Calculated properties

Ti2Ta3Nb (P21/m) / DFT-r2SCAN / Ta-site μ<sub>spin</sub> magnitude (incl. SOC): 0.13 μ_B
Cu<sub>2</sub>PtPd<sub>2</sub>Mn<sub>2</sub> (C2/m) / r2SCAN+SOC / magnetic anisotropy energy density: 0.97 MJ/m³ / MAE: 0.29 meV per magnetic atom
URh2Si2 (I4/mmm) / DFT-r2SCAN / volume-normalized absorption cross section of a small nanosphere in water (400–700 nm): 17 μm²/μm³ / volume-normalized absorption cross section of a small nanosphere in water (700–1350 nm): 3.8 μm²/μm³
HfZrO4 (P2/c) / DFT-PBEsol (remark: without LO-TO splitting) / highest optical phonon frequency at Γ: 786 cm^-1